{"formula": "MnNi", "sg": "Amm2, No. 38", "xc": "vdW-DF-C09", "volume of the conventional unit cell (Z = 2) [Å³]": 42.58}
{"formula": "CsLu4Ga3Sn2O15", "sg": "P3, No. 143", "xc": "r²SCANh", "volume of the conventional unit cell (Z = 1) [Å³]": 378.2}
{"formula": "LaRhPN", "sg": "P4/nmm, No. 129", "xc": "r²SCAN", "volume of the conventional unit cell [Å³]": 126.4, "number of formula units Z": 2}
{"formula": "TaRhTe4", "sg": "Pmn21", "xc": "r²SCAN+rVV10", "volume of the conventional unit cell [Å³]": 637.7, "number of formula units Z": 4, "volume per atom [Å³]": 26.57}
{"formula": "YNiGaAl2", "sg": "Pnma", "xc": "GGA-PBE", "volume of the conventional unit cell (20 atoms) [Å³]": 350.4}
{"formula": "ordered WSe0.5Te1.5", "sg": "Pmm2, No. 25", "xc": "rev-vdW-DF2", "volume of the conventional unit cell (12 atoms) [Å³]": 291.7}
{"formula": "CaCdF4", "sg": "R-3m, No. 166", "xc": "GGA-PBE", "volume of the conventional unit cell (hexagonal axes) [Å³]": 250.3, "number of formula units Z": 3}
{"formula": "Ag2Mg2CS", "sg": "P4mm, No. 99", "xc": "AM05", "volume of the conventional unit cell (Z = 1) [Å³]": 105.6}
{"formula": "TiNbO4", "sg": "I-4m2, No. 119", "xc": "GGA-PBEsol", "volume of the conventional unit cell [Å³]": 145.5, "number of formula units Z": 2}
{"formula": "Hf4ZnSi", "sg": "I422, No. 97", "xc": "PET-OMAD-S (machine-learned potential)", "volume of the conventional unit cell [Å³]": 222.4, "number of formula units Z": 2}
{"formula": "K2NaRhCl6", "sg": "P-3m1", "xc": "r²SCAN+rVV10", "volume of the conventional unit cell (Z = 1) [Å³]": 263.4}
{"formula": "ordered PbSnS1.5Te0.5", "sg": "Cm, No. 8", "xc": "r²SCAN+rVV10", "volume of the conventional unit cell [Å³]": 435.5, "number of atoms in the cell": 16, "volume per atom [Å³]": 27.22}
{"formula": "PdFePt2Ni4", "sg": "Pmmm", "xc": "PET-OMat-S (machine-learned potential)", "volume of the conventional unit cell (Z = 1) [Å³]": 102.5}
{"formula": "GdTa3O9", "sg": "P21/m", "xc": "r²SCAN", "volume of the conventional unit cell (Z = 2) [Å³]": 326.8}
{"formula": "FeAl2Ge", "sg": "P2/m, No. 10", "xc": "r²SCAN", "volume of the conventional unit cell [Å³]": 1230, "number of formula units Z": 20}
{"formula": "indium antimonide (InSb)", "sg": "Immm, No. 71", "xc": "PET-OMat-S (machine-learned potential)", "volume of the conventional unit cell (Z = 2) [Å³]": 112.8}
{"formula": "Ba2TiSnO6", "sg": "Fm-3m, No. 225", "xc": "BLYP", "volume of the conventional unit cell [Å³]": 576.8, "number of atoms in the cell": 40}
{"formula": "Ag5Au3", "sg": "P4/mmm", "xc": "EAM (force field)", "volume of the conventional unit cell [Å³]": 136.0, "number of atoms in the cell": 8, "volume per atom [Å³]": 17.00}
{"formula": "ZrPCl", "sg": "P3m1, No. 156", "xc": "LDA", "volume of the conventional unit cell [Å³]": 66.04, "number of atoms in the cell": 3}
{"formula": "gallium niobate (GaNbO4)", "sg": "C2/m, No. 12", "xc": "HSE", "volume of the conventional unit cell (24 atoms) [Å³]": 297.1, "volume per atom [Å³]": 12.38}
{"formula": "IrZnCuGa", "sg": "F-43m", "xc": "optB88-vdW", "volume of the conventional unit cell (Z = 4) [Å³]": 224.0}
{"formula": "In4Al4N2AsP5", "sg": "Imm2, No. 44", "xc": "r²SCAN", "volume of the conventional unit cell [Å³]": 648.9, "number of formula units Z": 2, "volume per atom [Å³]": 20.28}
{"formula": "Sr2ZrSnO6", "sg": "Pmm2, No. 25", "xc": "MACE-MPA-0 (machine-learned potential)", "volume of the conventional unit cell (Z = 1) [Å³]": 143.4}
{"formula": "ScAlSi2O7", "sg": "C2", "xc": "SevenNet-l3i5+D3(BJ) (machine-learned potential)", "volume of the conventional unit cell (Z = 2) [Å³]": 231.5}